First-principles data

r²SCAN predicts that witherite (barium carbonate) has an elastic constant (C44) of 27.9 GPa, an elastic constant (C55) of 26.5 GPa and an elastic constant (C66) of 22.8 GPa.
r2SCAN+rVV10 with HSE06 band edges gives cubic SrO(100) grown on orthorhombic La3TaO7(001) a valence offset (film less substrate) of -0.321 eV and a conduction offset (film less substrate) of -0.474 eV.
HSE06 with spin-orbit coupling where it matters, at 300 K predicts that perovskite PrRuO3 (remark: without spin-orbit coupling) has a density-of-states mass of the holes in HSE06 of 9.62 mₑ.
SCAN+rVV10 predicts that CuCN (copper(I) cyanide) (space group P6mm) (+2.4% biaxial strain in the (11-20) plane, other dimensions held) has a hole mass (harmonic mean over directions) of 2.185 m_e, an energy relative to the unstrained cell of 17.40 meV/atom and a mean in-plane stress, positive in tension of 7.795 GPa.